{"compound": "Ti2PdPt2", "space_group": "P4/mbm", "method": "DFT-r2SCAN", "DOS at E_F with SOC [per eV per atom]": 0.46}
{"compound": "PtCu4Au5", "space_group": "P4/mmm", "method": "DFT-r2SCAN", "DOS at E_F with SOC [per eV per atom]": 0.34}
{"compound": "TaCoNi4", "space_group": "P6/mmm", "method": "DFT-r2SCAN", "DOS at E_F with SOC [per eV per atom]": 0.52, "atomization energy per atom with SOC [eV per atom]": 5.17}
{"compound": "TaWMo₂", "space_group": "Fm-3m", "method": "DFT-r2SCAN", "DOS at E_F with SOC [per eV per atom]": 0.48}
{"compound": "RhAu₂Zn₆", "space_group": "C2/m", "method": "DFT-r2SCAN", "DOS at E_F with SOC [per eV per atom]": 0.23}
{"compound": "MnPd₄Au₄", "space_group": "I4/mmm", "method": "DFT-r2SCAN", "DOS at E_F with SOC [per eV per atom]": 0.35}
{"compound": "Hf₂RuRh", "space_group": "Pmma", "method": "DFT-r2SCAN", "DOS at E_F with SOC [per eV per atom]": 0.71, "atomization energy per atom with SOC [eV per atom]": 6.72}
{"compound": "CuAuGa₂Se₄", "space_group": "I-42m", "method": "DFT-r2SCAN", "DOS at E_F with SOC [per eV per atom]": 0.00}
{"compound": "TiTa₂S₄", "space_group": "C2/m", "method": "DFT-r2SCAN", "DOS at E_F with SOC [per eV per atom]": 0.42, "atomization energy per atom with SOC [eV per atom]": 5.80}
{"compound": "ZrTa₂Ga", "space_group": "Cmcm", "method": "DFT-r2SCAN", "DOS at E_F with SOC [per eV per atom]": 0.86}
{"compound": "RhPd₂Sn₄", "space_group": "C2/m", "method": "DFT-r2SCAN", "DOS at E_F with SOC [per eV per atom]": 0.33}
{"compound": "Bi2SbTe3", "space_group": "P-3m1", "method": "r²SCAN+rVV10", "DOS at E_F with SOC [per eV per atom]": 0.05}
{"compound": "Hf3Se4", "space_group": "P63/m", "method": "DFT-r2SCAN", "DOS at E_F with SOC [per eV per atom]": 0.21}
{"compound": "La₂Rh₃PtSi₄", "space_group": "P-4m2", "method": "DFT-r2SCAN", "DOS at E_F with SOC [per eV per atom]": 0.53, "atomization energy per atom with SOC [eV per atom]": 5.80}
{"compound": "Mg₃HfCo₈", "space_group": "R3m", "method": "DFT-r2SCAN", "DOS at E_F with SOC [per eV per atom]": 0.82, "atomization energy per atom with SOC [eV per atom]": 4.09}
{"compound": "SrBi₂ScO₆", "space_group": "R3", "method": "DFT-r2SCAN", "DOS at E_F with SOC [per eV per atom]": 0.07}
{"compound": "Ca₂Au₂Hg₃", "space_group": "Cmmm", "method": "DFT-r2SCAN", "DOS at E_F with SOC [per eV per atom]": 0.38}
{"compound": "CaPd₃Sn₂", "space_group": "C2/m", "method": "DFT-r2SCAN", "DOS at E_F with SOC [per eV per atom]": 0.46}
{"compound": "Ba₂Pd₂Bi", "space_group": "C2/c", "method": "r²SCAN+rVV10", "DOS at E_F with SOC [per eV per atom]": 0.50}
{"compound": "LaSc₂Ir₂", "space_group": "I4/mmm", "method": "DFT-r2SCAN", "DOS at E_F with SOC [per eV per atom]": 0.64, "atomization energy per atom with SOC [eV per atom]": 5.80}
{"compound": "Ac₃Cu₂AmO₈", "space_group": "P4mm", "method": "DFT-r2SCAN", "DOS at E_F with SOC [per eV per atom]": 0.26}
{"compound": "BaCaPd₄Sn₂", "space_group": "P-6m2", "method": "DFT-r2SCAN", "DOS at E_F with SOC [per eV per atom]": 0.53}
{"compound": "Cu2Au3Zn2", "space_group": "C2/m", "method": "DFT-r2SCAN", "DOS at E_F with SOC [per eV per atom]": 0.28}
{"compound": "Nb2V3Ir", "space_group": "P63/mmc", "method": "DFT-r2SCAN", "DOS at E_F with SOC [per eV per atom]": 0.89, "atomization energy per atom with SOC [eV per atom]": 5.88}